1. YBi₂O₄Cl [No. 123]: r2SCAN hole effective mass in the ab plane 0.95 m_e, m*_h,∥c 1.4 m_e
2. Rb₃HoTm₂O₆ [No. 12]: r2SCAN m_h* along a 1.7 m_e, hole effective mass along the b axis 1.8 m_e, effective hole mass along the ab-plane normal 3.4 m_e
3. C₁₁H₁₄N₂OS [No. 2]: r2SCAN+rVV10 m_h* (25° from b*) 7.6 m_e, m_h* at 4° from [101] 15 m_e
4. CaTi₂O(PO₄)₂ [No. 62]: r2SCAN+U hole effective mass along the b axis 3.5 m_e
5. Na₂NiHfO₄ [No. 10]: r2SCAN+U hole effective mass along the b axis 0.80 m_e
6. C₁₄H₁₆O₃S [No. 2]: r2SCAN+rVV10 hole effective mass m_h* at 2° from [010] 2.8 m_e, hole effective mass at 2° from the a axis 18 m_e
7. Na₂MoF₈ [No. 1]: r2SCAN hole band mass in a direction inclined at 18° to [001] 31 m_e
8. NaHgCdF₆ [No. 7]: r2SCAN hole band mass in a direction inclined at 3° to [001] 8.5 m_e, hole effective mass along the b axis 39 m_e, hole effective mass at 3° from the normal to the bc plane 48 m_e
9. monoclinic WO₂: r2SCAN+U hole band mass in a direction inclined at 4° to [001] 0.78 m_e, hole effective mass along the b axis 0.83 m_e, hole effective mass at 4° from the normal to the bc plane 9.8 m_e
10. Mg₂CrWO₆ [No. 14]: r2SCAN+U m_h* along a 1.8 m_e, hole effective mass along the b axis 1.9 m_e, effective hole mass along the ab-plane normal 3.9 m_e
11. Hg(OH)F [No. 19]: r2SCAN m*_h,∥c 1.8 m_e, hole effective mass along the b axis 1.9 m_e, m_h* along a 2.8 m_e
12. LaCu₂O₄ [No. 88]: r2SCAN hole effective mass in the ab plane 30 m_e, m*_h,∥c 6.7 m_e
13. CsNa5Sb2 [Immm]: r2SCAN+rVV10 m_h* along a 0.38 m_e, hole effective mass along the b axis 1.3 m_e, m*_h,∥c 13 m_e
14. C6H11NO2 [P-1]: r2SCAN+rVV10 hole effective mass m_h* at 10° from [010] 3.5 m_e, hole effective mass at 14° from the normal to the ab plane 13 m_e
15. čejkaite (Na₄UO₂(CO₃)₃) [No. 9]: r2SCAN hole effective mass along the b axis 30 m_e, m_h* along a 40 m_e
16. AgGa₂O₂(AsO₄) [No. 15]: r2SCAN hole effective mass at 9° from the normal to the ab plane 8.2 m_e, hole effective mass at 9° from the a axis 13 m_e, hole effective mass along the b axis 20 m_e
17. KSeO₂F [No. 11]: r2SCAN hole effective mass at 7° from the normal to the bc plane 2.0 m_e, hole band mass in a direction inclined at 7° to [001] 4.6 m_e, hole effective mass along the b axis 8.1 m_e
18. BiCu₃O₂(SeO₃)₂I [No. 59]: r2SCAN+rVV10 m_h* along a 0.75 m_e, hole effective mass along the b axis 2.2 m_e, m*_h,∥c 5.2 m_e
19. monoclinic NiP2 [C2/c]: r2SCAN hole effective mass at 2° from the normal to the bc plane 0.22 m_e, hole band mass in a direction inclined at 2° to [001] 3.5 m_e, hole effective mass along the b axis 4.7 m_e
20. Cs5NbO4F2 [Amm2]: r2SCAN+rVV10 m_h* along a 1.7 m_e, hole effective mass along the b axis 28 m_e
21. PbCo₂(HPO₄)(PO₄)(OH)·H₂O [No. 11]: r2SCAN+U hole effective mass along the b axis 4.0 m_e, hole effective mass at 19° from the normal to the ab plane 27 m_e
22. NdTa7O19 [P-6c2]: r2SCAN hole effective mass in the ab plane 13 m_e, m*_h,∥c 7.4 m_e
23. CuAu-ordered InAlAs₂ [No. 115]: r2SCAN+rVV10 hole effective mass in the ab plane 0.36 m_e, m*_h,∥c 0.49 m_e
24. K₂PbBe₂F₈ [No. 166]: r2SCAN hole effective mass in the ab plane 4.5 m_e, m*_h,∥c 8.6 m_e